compound  space group  theory  result
Pt3Pd  Pm-3m  EAM (force field)  cell volume 59.63 Å³; number of atoms in the cell 4; volume per atom 14.91 Å³
AgAlAu  R3m  PET-OMat-S (machine-learned potential)  cell volume V (hexagonal axes, 9 atoms) 156.6 Å³
CoIrSi  P4/nmm  PET-OMat-S (machine-learned potential)  volume of the conventional unit cell (6 atoms) 75.60 Å³
CaGa5  F-43m  GGA-PBE  unit cell volume (24 atoms) 496.2 Å³
Ga4PAs3  Cm  SevenNet-l3i5 (machine-learned potential)  volume of the conventional unit cell 366.6 Å³; number of formula units Z 2; volume per atom 22.92 Å³
ZrTiSi  Fmmm  SOGGA  unit-cell volume (Z = 8) 404.2 Å³; volume per atom 16.84 Å³
Y2Au2In  P4/mbm  GGA-PBE  cell volume 238.2 Å³; number of atoms in the cell 10
C3Ta2V2  C2/m  r²SCAN  cell volume 157.9 Å³; number of atoms in the cell 14; volume per atom 11.28 Å³
InN3Sc2  Immm  SevenNet-l3i5 (machine-learned potential)  unit-cell volume 145.2 Å³; number of formula units Z 2
MoO2Sn  P3m1  DFT-LDA  cell volume (4 atoms) 51.40 Å³
BaF6Pb2  P-62m  r²SCAN+rVV10  unit cell volume (Z = 1) 144.9 Å³
CaO20P4V4  P-1  r²SCAN+U  unit cell volume (Z = 1) 338.4 Å³
ErSbO4  P21/c  r²SCAN  cell volume (Z = 4) 293.3 Å³; volume per atom 12.22 Å³
C2SiTi  P3m1  PET-MAD-S 1.6 (machine-learned potential)  unit cell volume (8 atoms) 93.48 Å³; volume per atom 11.69 Å³
CO2  C222_1  GGA-PBEsol  unit cell volume 189.8 Å³; number of atoms in the cell 24
Cr2U  Imma  GGA-PBEsol  unit cell volume 172.4 Å³; number of formula units Z 4
B2CPt2Sr  I4/mmm  r²SCAN  unit cell volume 161.4 Å³; number of atoms in the cell 12; volume per atom 13.45 Å³
CaFeOS  Cmc2_1  r²SCAN0  cell volume (Z = 4) 278.8 Å³
C6Si2V3W  P3m1  MACE-MPA-0 (machine-learned potential)  volume of the conventional unit cell (Z = 1) 136.8 Å³
C16H8S3  P212121  r²SCAN+rVV10  conventional cell volume (Z = 4) 1187 Å³
Ir4SrY  F-43m  mBEEF  volume of the conventional unit cell (24 atoms) 430.1 Å³; volume per atom 17.92 Å³
C14 Mn2Ti  -  PBE+D3  unit cell volume (Z = 4) 147.2 Å³
AgAlSSe  Cc  r²SCAN+rVV10  unit cell volume (16 atoms) 360.3 Å³
B2NP  R3m  PET-OMat-S (machine-learned potential)  cell volume V (hexagonal axes, Z = 3) 105.6 Å³